DFT results

- Fr3LaNb2O8 (space group P-3m1): DFT (r2SCAN) shortest Nb–O distance 1.79 Å, shortest La–O distance 2.43 Å, shortest Fr–O distance 2.91 Å
- RbBa2PuO6 (space group P21/c): DFT (r2SCAN) shortest Pu–O distance 1.99 Å, shortest Ba–O distance 2.64 Å, shortest Rb–O distance 2.71 Å
- filled skutterudite CaRu4As12: DFT (r2SCAN) shortest Ru–As distance 2.46 Å, shortest Ca–As distance 3.25 Å
- Yb5Pd2 (space group C2/c): DFT (r2SCAN) shortest Yb–Pd distance 2.86 Å
- CeS2Cl2 (space group C2/m): r²SCAN+rVV10 NN S–S separation 2.04 Å, shortest Ce–Cl distance 2.72 Å
- BaGe7N10 (space group Pc): DFT (r2SCAN) shortest Ge–N distance 1.78 Å, shortest Ba–N distance 2.84 Å
- BaNi2P4 (space group Fddd): DFT (r2SCAN) shortest Ni–P distance 2.20 Å, shortest Ba–P distance 3.19 Å
- La3Y2ScTe6 (space group C2/m): r²SCAN+rVV10 shortest Sc–Te distance 2.96 Å, shortest Y–Te distance 3.06 Å, shortest La–Te distance 3.20 Å
- TiCrFeAl (space group F-43m): DFT (r2SCAN) shortest Cr–Al distance 2.58 Å, shortest Ti–Cr distance 2.58 Å, shortest Ti–Fe distance 2.58 Å
- HoAsS (space group Pnma): DFT (r2SCAN) NN As–As separation 2.53 Å, shortest Ho–S distance 2.78 Å
- Sc2AsI2 (space group P-3m1): r²SCAN+rVV10 shortest Sc–As distance 2.69 Å, shortest Sc–I distance 2.98 Å
- BaGeF4 (space group P4/nmm): r²SCAN+rVV10 shortest Ge–F distance 1.87 Å, shortest Ba–F distance 2.61 Å
- TiV2C2 (space group R-3m): DFT (r2SCAN) shortest V–C distance 2.01 Å, shortest Ti–C distance 2.16 Å
- Li7W5O16 (space group P1): r²SCAN+U shortest W–O distance 1.76 Å, shortest Li–O distance 1.83 Å
- C19H17NO3 (space group P-1): r²SCAN+rVV10 shortest H–N distance 1.02 Å, shortest C–H distance 1.08 Å, shortest C–O distance 1.22 Å, NN C–C separation 1.36 Å
- Tl5PS4F2 (space group Amm2): r²SCAN+rVV10 shortest P–S distance 2.05 Å, shortest Tl–F distance 2.62 Å
- Ca5Sn3H (space group I4/mcm): DFT (r2SCAN) shortest Ca–H distance 2.38 Å, NN Sn–Sn separation 2.91 Å, shortest Ca–Sn distance 3.22 Å
- MgS2 (space group Pa-3): DFT (r2SCAN) NN S–S separation 2.09 Å, shortest Mg–S distance 2.59 Å
- Mg4AuIn3 (space group P4/mmm): DFT (r2SCAN) shortest Mg–Au distance 2.81 Å, shortest Mg–In distance 3.14 Å
- Sr2CuO2I2 (space group I4/mmm): r²SCAN+U+rVV10 shortest Cu–O distance 2.01 Å, shortest Sr–O distance 2.60 Å, shortest Sr–I distance 3.33 Å
- K3Bi2V3O12 (space group C2/c): DFT (r2SCAN) shortest V–O distance 1.67 Å, shortest Bi–O distance 2.19 Å, shortest K–O distance 2.68 Å
- SrCa11 (space group P6/mmm): DFT (r2SCAN) NN Ca–Ca separation 3.66 Å, NN Sr–Sr separation 3.85 Å
- MoP2O7 (space group P21/c): r²SCAN+U shortest P–O distance 1.49 Å, shortest Mo–O distance 1.97 Å
- AuSnSb2 (space group Cmmm): r²SCAN+rVV10 shortest Au–Sb distance 2.79 Å, shortest Au–Sn distance 2.95 Å
- Hf3ZrZn2 (space group P4/mmm): DFT (r2SCAN) shortest Hf–Zn distance 2.85 Å, shortest Hf–Zr distance 3.14 Å
- BaNiSb2 (space group Fmm2): r²SCAN+rVV10 shortest Ni–Sb distance 2.52 Å, NN Sb–Sb separation 2.88 Å, shortest Ba–Sb distance 3.55 Å
- ScNpO4 (space group Cmmm): r²SCAN+U shortest Np–O distance 2.06 Å, shortest Sc–O distance 2.08 Å
- Ag4Br2Cl2F (space group C2/m): r²SCAN+rVV10 shortest Ag–F distance 2.51 Å, shortest Ag–Cl distance 2.52 Å, shortest Ag–Br distance 2.64 Å
- ZrCoZn2 (space group Cmcm): DFT (r2SCAN) shortest Co–Zn distance 2.44 Å, shortest Zr–Co distance 2.60 Å
- Ge13Si16P3 (space group P1): DFT (r2SCAN) shortest Si–P distance 2.30 Å, NN Si–Si separation 2.34 Å, shortest Ge–Si distance 2.37 Å, shortest Ge–P distance 2.38 Å
- C10H10BrO5P (space group P-1): r²SCAN+rVV10 shortest H–O distance 1.00 Å, shortest C–H distance 1.08 Å, shortest C–O distance 1.23 Å, NN C–C separation 1.35 Å, shortest P–O distance 1.51 Å, shortest C–Br distance 1.89 Å
- CH5B9Br5Cs (space group P4/nmm): r²SCAN+rVV10 shortest C–H distance 1.08 Å, shortest B–H distance 1.18 Å, NN B–B separation 1.68 Å, shortest B–Br distance 1.94 Å, shortest Cs–Br distance 3.79 Å